When 2H-niobium ditelluride is calculated with r2SCAN+rVV10, the volume of the unit cell (6 atoms) is 164.7 Å³.
When CaSO₄·2H₂O gypsum is calculated with r2SCAN+rVV10, the volume of the unit cell (48 atoms) is 478.1 Å³.